When Ag on c-BN(110) is calculated with r²SCAN with HSE06 band edges (remark: this method failed its lab check), the electron barrier is 1.86 eV and the hole barrier is 3.93 eV.
When P4/mmm NbRu(111) on Cmc21 HfGeTe4(010) is calculated with r²SCAN+rVV10 with HSE06 band edges (remark: this method failed a lab check: a barrier's change between two metals on one substrate), the electron barrier is 0.31 eV and the hole barrier is 0.35 eV.
When Co(100) (Fm-3m) on a GaAs(100) (F-43m) substrate is calculated with r²SCAN+rVV10 with HSE06 band edges (remark: this method failed a lab check: a barrier's change between two metals on one substrate), the electron barrier is 1.06 eV and the hole barrier is 0.25 eV. In the lab, Co on GaAs shows a Schottky barrier for electrons of 0.86 eV (single crystal, (100) face, n-type, clean surface, C/V) and a Schottky barrier for holes of 0.61 eV (single crystal, (100) face, p-type, I-V).
We ran r²SCAN with HSE06 band edges on the TiSi/Si(111) metal-semiconductor junction, with Pd segregated at the interface (remark: this method failed its lab check) and found that its electron barrier is 0.46 eV and its hole barrier is 0.66 eV.
We ran r²SCAN with HSE06 band edges on the α-FeSi2/Si(001) metal-semiconductor junction, with Mg segregated at the interface (remark: this method failed its lab check) and found that its electron barrier is 0.58 eV and its hole barrier is 0.54 eV.
When monolayer TiS3 on VS2 is calculated with r²SCAN+rVV10 with HSE06 band edges (remark: this method failed a lab check: a barrier's change between two contacts, against spectra), the electron barrier is 0.83 eV and the hole barrier is 0.285 eV.
We ran r²SCAN+rVV10 with HSE06 band edges on Y3Ge4(001) (Cmcm) on a KErTe2(0001) (R-3m) substrate (remark: this method failed a lab check: a barrier's change between two metals on one substrate; 4f levels left out) and found that its electron barrier is 1.84 eV and its hole barrier is -0.19 eV.
When Pm-3m CoGa(110) on P3121 GeO2(10-11) is calculated with r²SCAN+rVV10 with HSE06 band edges (remark: this method failed a lab check: a barrier's change between two metals on one substrate), the electron barrier is 1.32 eV and the hole barrier is 4.11 eV.